Simulation summary

DFT-r2SCAN gives SrCo2As2 (101) (I4/mmm) (As termination above Co) a Δz of surface As (positive away from the slab center) of 0.08 angstrom. r2SCAN+U gives NiSb2O4 (P42/mbc) a formation energy from the elements of -1.45 eV atom⁻¹. r2SCAN+rVV10 predicts that MnTa4C2S4 (R-3m) has a volume of 14.9 Å^3/atom. DFT-HSE06 predicts that Rb2USi4O12 (P-1) has a calculated minimum direct band gap of 4.84 eV, a calculated electronic band gap Eg with SOC included of 4.52 eV and a calculated Eg^dir (with SOC) of 4.52 eV. r2SCAN+rVV10 predicts that K2NaAlAs2 (Ibam) has a formation energy from the elements of -0.73 eV atom⁻¹. DFT-HSE06 predicts that Zr-site Ti in glassy Zr18.18Al18.18O63.64 (mean over sites) (remark: this method missed its lab check; a learned potential made the glass; only 3 of 6 sites gave a value) has a vertical transition level (+1 → 0) relative to the valence band maximum of 2.75 eV, a vertical charge transition level below the CBM, charge +1 to 0 of 2.72 eV, a vertical transition level (-2 → -1) relative to the valence band maximum of 3.90 eV and a vertical charge transition level below the CBM, charge -2 to -1 of 1.42 eV. DFT (LDA) gives Rb2MoF4Br2 (I4/mmm) a formation energy from the elements of -2.50 eV atom⁻¹. DFT-HSE06 gives C8H18I4Si2 (P-1) a calculated energy band gap of 3.86 eV.